DFT results

Within r²SCAN, a neutral Pt vacancy (11-fold site) in Pt5PbSi (P4/mmm) (28-atom cell, from the pure elements) is found to have a formation energy of 1.1 eV.
Within r2SCAN+SOC, a Pd_{Au}⁰ center (site 1 of 2) in rhombohedral Au₄PdIr₃La₈ (R3̄m) (32-atom supercell, referenced to the pure elements) is found to have a formation energy of 0.2 eV.
A Naᵢ⁰ center in rhombohedral AgYNa₂I₆ (R3) (30-atom supercell, referenced to the pure elements) was studied in vdW-DF2 (remark: doubtful: it includes the strain energy of another functional's geometry), where its formation energy equals -0.3 eV.
A V_{Al}⁰ center in monoclinic AlTi₅Sb₂ (C2/c) (32-atom supercell, referenced to the pure elements) was studied in PET-MAD-S 1.6 (machine-learned potential), where its formation energy equals 3.1 eV.
Within HSE, a V_{Se}⁰ center in a sheet of MoTa₂S₅Se (36-atom supercell, referenced to the pure elements) (remark: doubtful: it includes the strain energy of another functional's geometry) is found to have a formation energy of 1.8 eV.
Within GGA-PBEsol, a V_{Ag}⁰ center in rhombohedral GaAgPd₂Sc₄ (R3̄m) (32-atom supercell, referenced to the pure elements) is found to have a formation energy of 1.0 eV.
A V_{O}⁰ center in tetragonal Cu₂La₂CaO₆ (I4/mmm) (8g site at (0, 0.5, 0.08), under O-rich conditions) was studied in r²SCAN, where its formation energy equals 3.0 eV.
A neutral Pt-on-Nb antisite in Nb6PtAl (Pm-3) (32-atom cell, from the pure elements) was studied in r2SCAN+SOC (remark: doubtful: it includes the strain energy of another functional's geometry), where its formation energy equals -0.9 eV.
An Ag_{Au}⁰ center (site 2 of 2) in tetragonal ZnAgAu₂Sc₂Mg₂ (P4̄m2) (32-atom supercell, referenced to the pure elements) was studied in GGA-PBEsol, where its formation energy equals 1.0 eV.
A neutral Pt vacancy (site 4 of 7) in Ru5Pt7 (Cm) (36-atom cell, Pt-rich) was studied in GGA-PBEsol, where its formation energy equals 1.8 eV.
Within MACE-MPA-0 (machine-learned potential), a V_{S}⁰ center (next to 1 Re and 2 Ta) in a sheet of ReMoTaS₆ (27-atom supercell, referenced to the pure elements) is found to have a formation energy of 1.6 eV.
Within WC, a neutral Te vacancy (site 2 of 2) in Y6Sb2AsTe3 (P-1) (36-atom cell, from the pure elements) (remark: doubtful: it includes the strain energy of another functional's geometry) is found to have a formation energy of 4.1 eV.
A neutral Ca vacancy in CaCrSi4O10 (P4/ncc) (Ca-rich) was studied in r2SCAN+U, where its formation energy equals 7.8 eV.
A V_{O}⁰ center in orthorhombic MoWO₄ (Cmmm) (O-rich conditions) was studied in r2SCAN+U, where its formation energy equals 5.9 eV.
A V_{Bi}⁰ center in triclinic IrBi₃O₇ (P1̄) (2i, frac. coords. 0.24 0.56 0.36, μ_Bi at the Bi-rich limit) was studied in r²SCAN, where its formation energy equals 3.8 eV.
Within r2SCAN+rVV10, a V_{Mo}⁰ center in ε-molybdic anhydride (Mo-rich conditions) is found to have a formation energy of 11.7 eV.
A neutral Lu vacancy in LuMgAlSiO6 (Pc) (Lu-rich) was studied in r²SCAN, where its formation energy equals 13.6 eV.
A V_{Mo}⁰ center (site 3 of 3) in orthorhombic AgPtMo₅Nb (Pmm2) (32-atom supercell, referenced to the pure elements) was studied in r2SCAN+rVV10+SOC (remark: doubtful: it includes the strain energy of another functional's geometry), where its formation energy equals 2.0 eV.
Within r2SCAN+rVV10, a V_{Ag}⁰ center in cubic NbAg₃Se₄ (P4̄3m) (Ag-rich conditions) is found to have a formation energy of 0.9 eV.
A Pᵢ⁰ center in tetragonal Mg₄CsPAs₂ (P4/mmm) (32-atom supercell, referenced to the pure elements) was studied in GGA-PBEsol, where its formation energy equals 1.6 eV.
Within LDA, a V_{Pd}⁰ center in rhombohedral Pd₂Se₃ (R3̄c) (30-atom simulation cell, Se-rich chemical potentials) (remark: doubtful: it includes the strain energy of another functional's geometry) is found to have a formation energy of 0.7 eV.
Within PET-OMAD-S (machine-learned potential), a V_{Ge}⁰ center (next to 6 Pt and 2 Si) in monoclinic PdPt₇Ge₂Si₆ (Pm) (32-atom supercell, referenced to the pure elements) is found to have a formation energy of 1.1 eV.
A V_{Nb}⁰ center in cubic barium ferroniobate (Fm3̄m) (40-atom supercell, referenced to the pure elements) was studied in GGA-PBEsol (remark: not the ground state), where its formation energy equals 8.6 eV.